DFT results

hybrid DFT (HSE06) gives an oxygen–silicon defect pair (O_{i}–Si_{Al}) in corundum (aluminum(III) oxide) a metastable ε(1+/0) − E_v of 4.36 eV, a metastable E_c − ε(1+/0) of 3.74 eV, a metastable ε(0/1-) − E_v of 3.49 eV, a metastable E_c − ε(0/1-) of 4.62 eV, a metastable ε(1-/2-) − E_v of 7.37 eV and a metastable E_c − ε(1-/2-) of 0.74 eV. DFT (r2SCAN) predicts that a silicon–carbon defect pair (Si_{N}–C_{N}) in beta-trisilicon tetranitride has a metastable ε(1+/0) − E_v of 0.35 eV, a metastable ε(0/1-) − E_v of 4.82 eV and a metastable ε(1-/2-) − E_v of 2.94 eV. DFT (r2SCAN) gives a hydrogen–strontium defect pair (H_{i}–Sr_{Zr}) in m-zirconium(IV) oxide (remark: the host may rearrange around Sr_Zr–H_i(+1)) a metastable ε(1+/0) − E_v of 0.41 eV. DFT (r2SCAN) gives a hydrogen–zirconium defect pair (H_{i}–Zr_{Hf}) in o-hafnium(IV) oxide in Pca21, No. 29 a metastable ε(1+/0) − E_v of 4.42 eV and a metastable ε(0/1-) − E_v of 1.99 eV. DFT (r2SCAN) gives a silicon–calcium defect pair (Si_{Y}–Ca_{Y}) in bixbyite yttrium sesquioxide a metastable ε(0/1-) − E_v of 4.36 eV and a metastable ε(1-/2-) − E_v of 4.15 eV.